Calculated properties

La3 Sn4 Zn4 in Immm, No. 71, Sn-119 Moessbauer spectrometry by DFT-r2SCAN => mean isomer shift δ with respect to CaSnO₃ or SnO₂ 1.72 mm/s
Ni2 Sn5 in C2/c, No. 15, Sn-119 Moessbauer spectrometry by DFT-r2SCAN => mean isomer shift δ with respect to CaSnO₃ or SnO₂ 2.33 mm/s
Cu3 Ir1 Sn4 Sr2 in P4̄m2, No. 115, Sn-119 Moessbauer spectrometry by DFT-r2SCAN => mean isomer shift δ with respect to CaSnO₃ or SnO₂ 1.86 mm/s
Ba2 Cu3 Pd1 Sn4 in P4̄m2, No. 115, Sn-119 Moessbauer spectrometry by DFT-r2SCAN => mean isomer shift δ with respect to CaSnO₃ or SnO₂ 2.01 mm/s
Cu1 Mn3 S8 Sn2 in R3m, No. 160, Sn-119 Moessbauer spectrometry by DFT-r2SCAN => mean isomer shift δ with respect to CaSnO₃ or SnO₂ 1.53 mm/s
Au1 Rh1 Sn4 in Pbam, No. 55, Sn-119 Moessbauer spectrometry by DFT-r2SCAN => mean isomer shift δ with respect to CaSnO₃ or SnO₂ 2.23 mm/s
As1 Rh4 Sn3 in Pm, No. 6, Sn-119 Moessbauer spectrometry by DFT-r2SCAN => mean isomer shift δ with respect to CaSnO₃ or SnO₂ 1.73 mm/s
Ca2 Mg1 Sn5 in Pbam, No. 55, Sn-119 Moessbauer spectrometry by DFT-r2SCAN => mean isomer shift δ with respect to CaSnO₃ or SnO₂ 2.48 mm/s